DFT results

| Formula | Symmetry | Functional | Energy above the hull (EAH) [meV/atom] | Cohesive energy (E_coh) [eV/atom] | Total density of states (TDOS) at EF [per eV per atom] | Sommerfeld parameter γ from the bare DOS at EF [mJ/(mol K²)] | Theoretical density [g cm⁻³] | Formation energy per atom including spin-orbit coupling [eV/atom] |
|---|---|---|---|---|---|---|---|---|
| TiVAu | P4/nmm | DFT (r2SCAN) | 34 | 4.54 | 1.01 | 7.17 | 10.13 | -0.303 |